The (10-11) face of Ca4ZnSn2 (#166) (outermost layer Ca, subsurface Sn, Ca and Zn) was studied in r²SCAN, where its isotropic surface stress f (tensile positive) equals 0.6 N/m.